Calculated properties

## Al5Ni2 (R-3m)
EAM (force field) results
cell volume V (hexagonal axes): 290.6 Å³
number of atoms in the cell: 21

## ScSe2S (Cmcm)
r2SCAN+D4 results
cell volume V (16 atoms): 321.9 Å³

## WSi3C4 (Cm)
r2SCAN results
cell volume V (Z = 2): 177.0 Å³

## Ru2TiHf (Fm-3m)
HSE06 results
cell volume V: 249.2 Å³
number of atoms in the cell: 16

## Mg2Hf2AsP3 (Pm)
r2SCAN results
cell volume V: 153.4 Å³
number of formula units Z: 1

## thallium triiodide (TlI3) (Pnma)
PBEsol results
cell volume V (Z = 4): 612.0 Å³

## silver metagermanate (Ag2GeO3) (Cmc21)
PBEsol results
cell volume V (Z = 4): 336.1 Å³

## C14H8Cl4N2OS (P-1)
r2SCAN+rVV10 results
cell volume V: 748.2 Å³
number of formula units Z: 2
volume per atom: 12.47 Å³

## ZrS2 (Fd-3m)
r2SCAN+rVV10 results
cell volume V (Z = 16): 1122 Å³
volume per atom: 23.37 Å³

## SnGe6Pb (P3m1)
LDA results
cell volume V (Z = 1): 204.1 Å³

## GaSc2P (R-3m)
r2SCAN+SOC results
cell volume V (hexagonal axes, Z = 3): 241.5 Å³

## Ag2Sr2C12Se3 (P1)
r2SCAN+rVV10 results
cell volume V: 283.9 Å³
number of atoms in the cell: 19